Within r2SCAN meta-GGA, rutile TaO2 (space group P42/mnm) (remark: has imaginary modes; may be too low, without LO-TO splitting) is found to have a highest phonon frequency of 699 cm-1. Within r2SCAN+rVV10, KDy2Cl7 (space group P21/c) is found to have a highest phonon frequency of 281 cm-1, a highest longitudinal phonon frequency at gamma of 281 cm-1, a mean phonon frequency of 153 cm-1, a Debye temperature of the mean phonon frequency of 294 K, a widest phonon gap of 0 cm-1 and a zero point energy of 28.5 meV/atom.